{"formula": "Ta2WRu", "sg": "F-43m, No. 216", "xc": "PBEsol+DMFT", "electronic heat capacity coefficient γ [mJ/(mol K²)]": 8.248}
{"formula": "Ti2Ni2GaSb", "sg": "I-42d", "xc": "r2SCAN meta-GGA", "vibrational entropy (50 K) [J/(mol K)]": 8.4, "vibrational entropy (100 K) [J/(mol K)]": 42.0, "vibrational entropy (200 K) [J/(mol K)]": 113.4, "vibrational entropy (298 K) [J/(mol K)]": 165.6, "vibrational entropy (600 K) [J/(mol K)]": 265.2, "vibrational entropy (1000 K) [J/(mol K)]": 340.8}
{"formula": "MoAu3Zn2", "sg": "P4/mmm", "xc": "PBEsol+DMFT", "electronic heat capacity coefficient γ [mJ/(mol K²)]": 7.038}
{"formula": "CuMgZn2Se4", "sg": "I-42m, No. 121", "xc": "r2SCAN meta-GGA", "vibrational entropy (50 K) [J/(mol K)]": 40.0, "vibrational entropy (100 K) [J/(mol K)]": 108.8, "vibrational entropy (200 K) [J/(mol K)]": 217.6, "vibrational entropy (298 K) [J/(mol K)]": 291.2, "vibrational entropy (600 K) [J/(mol K)]": 426.4, "vibrational entropy (1000 K) [J/(mol K)]": 527.2}
{"formula": "Na2Cu2PuTe4", "sg": "C2/m, No. 12", "xc": "r2SCAN+rVV10", "energy above hull [meV/atom]": 17, "cohesive energy [eV/atom]": 3.50, "states at Fermi level [per eV per atom]": 0.36, "unenhanced Sommerfeld coefficient [mJ/(mol K²)]": 7.56, "density [g/cm³]": 6.39, "formation energy with spin-orbit coupling [eV/atom]": -0.807}
{"formula": "MnTi4N5", "sg": "I4/m, No. 87", "xc": "r2SCAN meta-GGA", "energy above hull [meV/atom]": 21, "cohesive energy [eV/atom]": 6.25, "states at Fermi level [per eV per atom]": 0.37, "unenhanced Sommerfeld coefficient [mJ/(mol K²)]": 8.8, "density [g/cm³]": 5.51}
{"formula": "RhPd2Al4", "sg": "Cmmm", "xc": "r2SCAN meta-GGA", "energy above hull [meV/atom]": 56, "cohesive energy [eV/atom]": 4.85, "states at Fermi level [per eV per atom]": 0.28, "unenhanced Sommerfeld coefficient [mJ/(mol K²)]": 4.69, "density [g/cm³]": 6.62}
{"formula": "Ti2Cr6C4AsP3", "sg": "Cm, No. 8", "xc": "PBEsol+DMFT", "electronic heat capacity coefficient γ [mJ/(mol K²)]": 80.94}